{"compound": "copper gallium sulfide (CuGa5S8)", "space_group": "P-42m, no. 111", "system": "holes", "method": "r2SCAN + SOC", "Seebeck coefficient at 600 K (doping 1e+18 per cm³) [μV/K]": 755, "Seebeck coefficient at 600 K (doping 1e+19 per cm³) [μV/K]": 556, "Seebeck coefficient at 600 K (doping 1e+20 per cm³) [μV/K]": 358, "Seebeck coefficient at 600 K (doping 1e+21 per cm³) [μV/K]": 162}
{"compound": "molybdenum aluminum gallium antimonide (Mo3Al2GaSb3)", "space_group": "Fmm2, no. 42", "method": "DFT-r2SCAN", "computed band gap [eV]": 0.00}
{"compound": "Nb-Ni-Au compound Nb2NiAu", "space_group": "P4/mmm, no. 123", "method": "DFT-r2SCAN", "sizes of spin moments (with spin-orbit coupling, Ni) [μB]": 0.45}
{"compound": "potassium sodium silver fluoride (KNa4Ag3F12)", "space_group": "Im-3, no. 204", "method": "DFT-HSE06", "sizes of the largest moments within atomic spheres (Ag) [μB]": 0.41}